DFT results

Q: What does r²SCAN give for the (010) surface of Zr2NiS4 (Cm) (5.5 Å film)?
A: The CBM depth below vacuum is 4.42 eV.

Task: estimate the HSE06 result for the (10-11) surface of RbTbS2 (R-3m) (ending in half a plane of Rb over S, from the bulk band edges) (remark: 4f levels left out).
Answer: CBM depth below vacuum 1.71 eV

Task: estimate the PBEsol result for MgPb₂SSe₂(112̄0) surface (P3m1) (8.2-Å-thick slab).
Answer: CBM depth below vacuum 3.48 eV

Q: What does HISS give for OPb(010) surface (P2₁2₁2₁) (8.2-Å-thick slab)?
A: The CBM depth below vacuum is 1.88 eV.

Task: estimate the r²SCAN result for CsRbTe₃(110) surface (Cmc2₁) (6.8-Å-thick slab).
Answer: CBM depth below vacuum 2.62 eV

Q: What does r2SCAN+rVV10 give for the (31-2) surface of BiS2 (C2/m) (ending in S over S and S, from the bulk band edges)?
A: The CBM depth below vacuum is 3.97 eV.

Task: estimate the HSE06 result for CrGaO₆Sn(110) surface (P4₂nm) (terminated by O over 2 O, from the bulk band edges).
Answer: CBM depth below vacuum 5.62 eV

Q: What does HSE12 give for a neutral Ag-on-Se antisite (3-fold site) in a sheet of AgBSe₂ (cell size N_atoms = 32) (remark: doubtful)?
A: The CBM depth below vacuum is 3.74 eV.

Q: What does LDA give for CdPb₂STe₂(112̄0) surface (P3̄m1) (8.7-Å-thick slab)?
A: The CBM depth below vacuum is 4.20 eV.

Task: estimate the HSE06 result for the (110) surface of KTl2MoF6 (Fm-3m) (ending in 2 F over KTl2MoF2, from the bulk band edges).
Answer: CBM depth below vacuum 2.34 eV

Q: What does HSE06 give for Cu₃Mn₂F₁₂·12H₂O(101) surface (P1̄) (terminated by FH₂O over O, from the bulk band edges)?
A: The CBM depth below vacuum is 4.61 eV.

Q: What does HSE06 give for the (101) surface of CaMoO4 (I41/amd) (ending in Ca over 2 O, from the bulk band edges)?
A: The CBM depth below vacuum is 2.12 eV.

Q: What does HISS give for AlCoLa₂O₆(112̄0) surface (R3̄) (5.4-Å-thick slab)?
A: The CBM depth below vacuum is 3.69 eV.

Q: What does HSE06 give for infinite-layer CaCuO₂(100) surface (terminated by CaO over CuO, from the bulk band edges)?
A: The CBM depth below vacuum is 2.19 eV.

Q: What does r²SCAN give for the (011) surface of Li2CoGeS4 (Pc) (ending in half a plane of Li over LiS, from the bulk band edges)?
A: The CBM depth below vacuum is 4.14 eV.

Q: What does r2SCAN+rVV10 give for the (100) surface of RbCaBr3 (Pnma) (ending in 2 Br over Rb, from the bulk band edges)?
A: The CBM depth below vacuum is 2.27 eV.

Task: estimate the r2SCAN+rVV10 result for ordered InAs₀.₂₅P₀.₇₅(100) surface (Amm2) (terminated by In₂P₂ over In₂AsP, from the bulk band edges).
Answer: CBM depth below vacuum 4.51 eV

Q: What does EV93 give for N₃TaZr(100) surface (Pnma) (5.7-Å-thick slab)?
A: The CBM depth below vacuum is 3.54 eV.

Q: What does r²SCAN give for dolomite C₂CaMgO₆(0001) surface (terminated by a half layer of Mg over CO₃, from the bulk band edges)?
A: The CBM depth below vacuum is 1.02 eV.

Task: estimate the r²SCAN result for AsCd₂Ge₂P₃(111̄) surface (C2) (terminated by P over Ge, from the bulk band edges).
Answer: CBM depth below vacuum 4.37 eV

Q: What does r2SCAN+U give for Bi₂CrMnO₆(110) surface (P1) (terminated by O over O, O and 2 Bi, from the bulk band edges)?
A: The CBM depth below vacuum is 3.76 eV.

Task: estimate the r²SCAN result for the (0001) surface of PdAs2O6 (P-31m) (ending in half a plane of Pd over 3 O, from the bulk band edges).
Answer: CBM depth below vacuum 4.13 eV

Task: estimate the r²SCAN result for the (001) surface of AgCuHgSiS4 (I-4) (ending in Cu (out of AgCu) over 2 S, from the bulk band edges).
Answer: CBM depth below vacuum 4.58 eV

Task: estimate the r2SCAN+rVV10 result for the (01-1) surface of C2H16N4O18P2U2 (P-1) (ending in O over OHN, from the bulk band edges).
Answer: CBM depth below vacuum 5.03 eV

Q: What does TASK give for a 2D sheet of HfSe₈Ti₂Zr (+1% in-plane uniaxial strain perpendicular to the shortest lattice vector)?
A: The CBM depth below vacuum is 5.21 eV.

Q: What does HSE06 give for Ca₂MgO₃(101̄2) surface (P3̄m1) (terminated by Ca₂MgO₃ over Ca₂MgO₃, from the bulk band edges)?
A: The CBM depth below vacuum is -0.59 eV.

Q: What does r²SCAN give for the (101) surface of chalcopyrite CuBSe2 (I-42d) (ending in Cu over Se, from the bulk band edges)?
A: The CBM depth below vacuum is 2.97 eV.

Q: What does HSE06 give for ordered MoSe₁.₅S₀.₅(0001) surface (P6̄m2) (terminated by S over Mo, from the bulk band edges)?
A: The CBM depth below vacuum is 4.78 eV.

Q: What does LDA give for Cl₅Cs₂Ni(100) surface (I4mm) (18.0-Å-thick slab)?
A: The CBM depth below vacuum is 5.76 eV.

Q: What does HSE06 give for CuInMg₂S₄(110) surface (I4̄2m) (terminated by S over 2 Mg, from the bulk band edges)?
A: The CBM depth below vacuum is 3.73 eV.

Task: estimate the HSE06 result for BaF₅Y(001) surface (C2/c) (terminated by F over F and BaYF, from the bulk band edges).
Answer: CBM depth below vacuum 0.28 eV

Task: estimate the r²SCAN result for Ba₃O₇Sn₂(100) surface (I4/mmm) (terminated by Ba3O7Sn2 over Ba3O7Sn2, from the bulk band edges).
Answer: CBM depth below vacuum 2.19 eV